Computed values

* Ga4Al4P5As3 (space group Pmm2), at 8 GPa: PBEsol+D3(BJ) cell volume per atom 19.3 Å³ per atom